Computed values

reidite (zirconium orthosilicate)
functional: AM05
volume of the conventional unit cell: 235.1 Å³
number of atoms in the cell: 24

Cu2InGaO4 [P-6m2]
functional: MACE-MPA-0 (machine-learned potential)
volume of the conventional unit cell: 207.2 Å³
number of formula units Z: 2